With r2SCAN, we obtain for Ga2IrO5 [C2/c] a density of 8.57 g/cm³, an energy above competing phases of 77 meV/atom, a cohesive energy of 4.96 eV/atom and a states at Fermi level of 0.17 per eV per atom.
Calculations on Cu₂GeTe₂Se [Cc] with r2SCAN yield a density of 5.86 g/cm³, an energy above competing phases of 40 meV/atom and a states at Fermi level of 0.13 per eV per atom.
Calculations on amorphous SiO₂-MgO (molar ratio 95:5) with r2SCAN+rVV10 (remark: a learned potential made the glass) yield a density of 2.24 g/cm³.
With r2SCAN, we obtain for InSc₂N [P6₃/mmc] a density of 5.30 g/cm³, an energy above competing phases of 40 meV/atom, a cohesive energy of 5.14 eV/atom and a states at Fermi level of 0.54 per eV per atom.
With r2SCAN+D4, we obtain for HgBi₂Te₄ [R3̄m] a density of 8.08 g/cm³ and an energy above competing phases of 44 meV/atom.
With r2SCAN+rVV10, we obtain for Bi4Se2S [R-3m] a density of 8.13 g/cm³, an energy above competing phases of 11 meV/atom, a cohesive energy of 2.97 eV/atom and a states at Fermi level of 0.08 per eV per atom. When it is measured, the density is 8.28 g/cm³ (laitakarite).
With r2SCAN, we obtain for SnSc₃₂Sr₁₅O₆₄ [Fmm2] a density of 4.58 g/cm³, an energy above competing phases of 44 meV/atom and a cohesive energy of 6.62 eV/atom.
With r2SCAN, we obtain for InCuBa₂S₄ [C2] a density of 4.64 g/cm³, an energy above competing phases of 112 meV/atom and a cohesive energy of 4.22 eV/atom.
With r2SCAN+rVV10, we obtain for amorphous SiO₂-Al₂O₃-B₂O₃-BaO (molar ratio 65:18.7:6.2:10) (remark: a learned potential made the glass) a density of 2.738 g/cm³, a Young's modulus of 70.561 GPa, a mean coordination of the cations of 4.218, a mean bond length of 1.815 Å and a formation energy of -3.030 eV/atom.
With r2SCAN+rVV10, we obtain for Mg₃Te₂Se [Cmc2₁] a density of 3.66 g/cm³ and a cohesive energy of 3.36 eV/atom.
With r2SCAN, we obtain for Cu₃Ca₂Si₅ [Ibam] a density of 4.23 g/cm³, an energy above competing phases of 52 meV/atom, a cohesive energy of 4.27 eV/atom and a states at Fermi level of 0.23 per eV per atom.
With r2SCAN, we obtain for Zn₈Cu₄Ti [I4/mmm] a density of 7.80 g/cm³.